{"compound": "Ba5Nb4O15", "space_group": "P-3m1", "method": "r2SCAN", "remark": "of the electrons alone, at long wavelengths", "RI": 2.15, "birefringence Δn": 0.131}